DFT results

With rVV10, we obtain for 1T-SnSe2 (P-3m1) (remark: doubtful: it relaxed to a cell whose proportions differ from the given one's by over 8%) a unit cell volume (Z = 1) of 81.00 Å³ and a volume per atom of 27.00 Å³.
Calculations on L21 GdAu2In with GGA-PBEsol yield a conventional cell volume of 332.3 Å³ and a number of formula units Z of 4.
Calculations on BiTaO4 (Cm) with SevenNet-l3i5 (machine-learned potential) yield a unit cell volume (12 atoms) of 188.5 Å³.
Calculations on Zr4Ta4SiGe3 (Amm2) with r²SCAN yield a unit-cell volume of 444.3 Å³ and a number of formula units Z of 2.
Calculations on CdCo3O4 (Pm) with GGA-PBEsol (remark: not the ground state) yield a conventional cell volume of 95.57 Å³ and a number of atoms in the cell of 8.
Calculations on Sn2Si3Ge5 (R3m) with PET-MAD-S 1.6 (machine-learned potential) yield a cell volume V (hexagonal axes) of 727.2 Å³ and a number of formula units Z of 3.
With GGA-PBEsol, we obtain for Zr2TiSi2 (P4/mbm) a volume of the conventional unit cell (Z = 2) of 172.5 Å³ and a volume per atom of 17.25 Å³.
With r²SCAN, we obtain for RbCm2F8 (C2/m) a unit cell volume (22 atoms) of 339.0 Å³.
Calculations on BaBiCuF7 (P2_1/c) with r²SCAN yield a unit cell volume (Z = 4) of 570.0 Å³ and a volume per atom of 14.25 Å³.
With r²SCAN, we obtain for KMg2Cd2Bi3 (R-3m) a cell volume (hexagonal axes, 24 atoms) of 781.4 Å³ and a volume per atom of 32.56 Å³.
With r²SCAN, we obtain for Cs6Au5H (C2/m) a unit-cell volume of 1095 Å³, a number of atoms in the cell of 24 and a volume per atom of 45.61 Å³.
Calculations on PbMgSSe (C2/m) with GGA-PBEsol yield a unit cell volume (Z = 4) of 437.5 Å³.